Crystal	System	Method	Migration barrier [eV]
o'-diphosphorus pentoxide	small electron polaron	r²SCAN+rVV10	1.26